In2O3, W migration by the interstitial mechanism, bixbyite, charge +6 by HSE06 (remark: r2SCAN's barrier changed by -1.14 eV from the smaller supercell to the larger, so it may not be converged in the cell's size; In r2SCAN a form with the displaced host atom further from the guest, or the host further rearranged, lies up to 1.2 eV below the lowest compact form; r2SCAN's value in the smaller cell, where this and the later corrections are taken, differs from the larger cell's by 1.14 eV; this method missed its lab check) -> migration barrier (in all three dimensions) 1.94 eV